Crystal, Symmetry, Method, Result
Ag4B9Se9, No. 2, r2SCAN meta-GGA, energy above hull 0.0 meV/atom; cohesive energy 4.31 eV/atom; density 4.53 g/cm³
Tl2PuI2Br4, C2/m, r2SCAN+U, energy above hull 67 meV/atom; density 5.85 g/cm³
Ba2CdNpS5, No. 36, r2SCAN+rVV10, energy above hull 0.0 meV/atom; cohesive energy 4.83 eV/atom; density 5.44 g/cm³; formation energy with spin-orbit coupling -1.927 eV/atom
K2PbTe6Th2, No. 12, r2SCAN+rVV10, energy above hull 11 meV/atom; cohesive energy 4.24 eV/atom; density 5.68 g/cm³; formation energy with spin-orbit coupling -1.248 eV/atom